First-principles data

PET-OMat-S (machine-learned potential) predicts that Rh4Ru (R-3m) has an E_form of 0.0 eV atom⁻¹.

r2SCAN+rVV10 predicts that a self-localized hole in AgLaBaSe2S (Cmcm) (remark: no self-trapped carrier was found) has a self-trapping energy of 0.00 eV.

sX-LDA gives C4H4I2ZnN2 (Imma) (at 1.5 GPa) a theoretical bandgap energy of 2.2 eV.

DFT-r2SCAN predicts that a (01-12)-oriented surface of Mn2MgSr2P2O2 (P-3m1) has a surface energy σ of 0.9 J/m^2.

r2SCAN+rVV10 gives La6Se5 (C2/m) an interband contribution to ε_2 at 0.5 eV of 78, an interband contribution to ε_2 at 0.75 eV of 43, an interband contribution to ε_2 at 1 eV of 21, an interband contribution to ε_2 at 1.25 eV of 11, an interband contribution to ε_2 at 1.5 eV of 7.5 and an interband contribution to ε_2 at 2 eV of 4.7.

SevenNet-l3i5 (machine-learned potential) predicts that Zn2IrGe (P6_3/mmc) has a wavenumber of the lowest-lying optical phonon at the Brillouin zone centre (negative if imaginary) of 41.56 cm^-1.

r2SCAN+SOC gives holes in BaIrIn4 (Pmma) (remark: The undoped crystal's own electrons and holes change the coefficient by 10 μV/K or more up to 10²⁰ per cm³ at 300 K, up to 10²¹ at 600 K and up to 10²¹ at 900 K, and the second set's often at heavier doping and lower temperature too. Those values hang on the overlap, and on giving electrons and holes the same relaxation time. HSE06 gives these bands no gap) a S (600 K, doping 1e+18 cm⁻³) of 13 μV K⁻¹, a S (600 K, doping 1e+19 cm⁻³) of 13 μV K⁻¹, a S (600 K, doping 1e+20 cm⁻³) of 13 μV K⁻¹ and a S (600 K, doping 1e+21 cm⁻³) of 10 μV K⁻¹.

DFT-r2SCAN predicts that Y3P2Se (Immm) has a CIE 1976 lightness of 58, an a* (CIELAB colour) of 0.00, a CIELAB b* of -6 and a C* value in CIELAB color space of 6.

HSE06+SOC predicts that holes in ZnGeAsP (Cc) has a peak relaxation-time-normalized power factor at 300 K with S at least 100 μV K⁻¹ in absolute value of 8.1 ×10¹⁰ W/(m K² s) and a peak relaxation-time-normalized power factor at 600 K with S at least 100 μV K⁻¹ in absolute value of 35 ×10¹⁰ W/(m K² s).

DFT-r2SCAN predicts that Mg6ScY (P4/mmm) has a CIE 1976 lightness of 82, an a* (CIELAB colour) of 0.00, a CIELAB b* of 5 and a C* value in CIELAB color space of 5.

DFT-r2SCAN gives Sm2OSeF2 (P6_3/m) (evaluated at temperature T = 300 K) a κ_lat of 3.6 W/mK, a lattice contribution to thermal conductivity in the isotopically pure limit of 3.6 W/mK, a lattice thermal conductivity at a grain size of 100 nm of 2.6 W/mK, a phononic thermal diffusivity of 1.7 mm²/s, a volumetric heat capacity at constant volume of 2.15 MJ/(m³ K) and an anharmonic phonon linewidth as a percentage of phonon frequency (weighted by heat capacity) of 1.7.

DFT-HSE06 gives Zn2GeTe4 (I-42m) a theoretical bandgap energy of 1.3 eV.

DFT-r2SCAN gives PtIr2La6 (P-31m) a worst-axis resistivity scaling figure of merit ρ_0 × λ of 28.7 ×10⁻¹⁶ Ω m².

DFT-r2SCAN gives Zn12Ni5Y2 (R-3m) an Y 4d contribution to N(E_F) in states per eV per Y atom of 0.99, a Ni 3d contribution to N(E_F) in states per eV per Ni atom of 0.75 and a Zn 3d contribution to N(E_F) in states per eV per Zn atom of 0.012.

DFT-r2SCAN predicts that Y2ScIn (P4/mmm) has a d_NN(Y–In) of 3.36 angstrom and a d_NN(Y–Sc) of 3.36 angstrom.

r2SCAN+rVV10 gives Li2Cu2Br5 (P-1) a hole effective mass at 5° from the a axis of 1.5 m0, a m_h* (13° from c*) of 4.3 m0 and a hole effective mass at 13° from the normal to the ac plane of 32 m0.